Computed values

cobalt aluminide (110) in contact with tantalum nitride (10−11) (ε-TaN structure) by r²SCAN+rVV10 → work of separation 3.12 J/m², work of adhesion (at most twice the metal's surface energy) 3.12 J/m², contact angle 80 degrees, spacing 1.55 Å
Zr8Zn in I4/mmm by r2SCAN → states at the Fermi level per eV per atom of its element (Zr 4d) 1.01, states at the Fermi level per eV per atom of its element (Zn 3d) 0.010
Ba(AsF6)F in P-1 by r2SCAN → mean on site force constant (Ba) 93 N/m, mean on site force constant (As) 837 N/m, mean on site force constant (F) 170 N/m
BaBiGa in P3m1 by r²SCAN+rVV10 → energy above hull 59 meV/atom, cohesive energy 3.35 eV/atom, density 6.91 g/cm³, formation energy with spin-orbit coupling -0.727 eV/atom
GeLa6P2S3 in C2/m by r²SCAN+rVV10 → volume 27 Å³ per atom
P2Pd8Sn in C2/m by r2SCAN → mean Bader basin volume (Pd) 16.0 Å³, mean Bader basin volume (Sn) 16.5 Å³, mean Bader basin volume (P) 12.1 Å³
Se4SnY2 in Cmcm by r²SCAN+rVV10 → volume 27 Å³ per atom
Co-Zr-Fe metallic glass (14 at.% Zr and 12 at.% Fe, balance Co) by r2SCAN (remark: a learned potential made the glass; some cells are partly ordered) → harmonic heat capacity (500 K) 0.385 J/(g K), harmonic heat capacity (600 K) 0.388 J/(g K)
Ca2PtGa2 in C2/m by r2SCAN → colour CIELAB (L*) 78, colour CIELAB (a*) -4, colour CIELAB (b*) 8, colour CIELAB (C*) 8
GeHf3O8 in I-42m by r2SCAN (remark: signs depend on the cell's orientation) → piezoelectric strain coefficient (d14) 165 pC/N, piezoelectric strain coefficient (d36) 7.5 pC/N
AgF6Pt in P-1 by r2SCAN → effective density of valence states at 300 K 1.4e+20 per cm³, distance to the next valence band of its spin 0.00 eV, distance to the valence top of the other spin 0.14 eV
In4Lu3NiRh(11-20) surface in P-6, no spin by r²SCAN+rVV10 → surface energy 1.6 J/m²
As4CuH10O16 in P-1 by r²SCAN+U+rVV10 → net magnetic moment 0.0 μB per atom
ordered TlTe0.5S1.5 in Pnma by r²SCAN+rVV10 → net magnetic moment 0.0 μB per atom
witherite (BaCO3), O vacancy defect (VO), site 8d at 0.08 0.04 0.82, in the growth that favours it most by r²SCAN with HSE06 band edges → formation energy with Fermi level at valence band top (charge +2) -2.52 eV, formation energy with Fermi level at valence band top (charge +1) -1.04 eV, formation energy with Fermi level at valence band top (charge 0) 1.48 eV, formation energy with Fermi level at valence band top (charge -1) 7.35 eV
GeO4Zn2 in R-3 by PBEsol → theoretical widest gap near the Fermi level 2.058 eV, theoretical gap between filled and empty levels 2.058 eV [lab value: band gap = 4.9 eV (300 K)]